DFT (r2SCAN) run on N₃Zr₄ in C2/m, monoclinic finished: average DOS within approximately ±0.4 eV of the Fermi level = 0.364 states/eV per atom
DFT (r2SCAN) run on MoN in P31c, trigonal, As_{Mo} defect (site 1 of 2), 1 of 24 replaced finished: average DOS within approximately ±0.4 eV of the Fermi level = 0.389 states/eV per atom
DFT (r2SCAN) run on Sc₂ZnZr in P4/mmm, tetragonal, Sc_{Zr} (q = 0) defect, periodic cell with 32 atoms finished: average DOS within approximately ±0.4 eV of the Fermi level = 0.989 states/eV per atom
DFT (PBEsol) run on AgCu₄Ti₃ in Pmm2, orthorhombic, V_{Cu} (q = 0) defect (next to 4 Cu and 8 Ti), periodic cell with 32 atoms finished: average DOS within approximately ±0.4 eV of the Fermi level = 0.842 states/eV per atom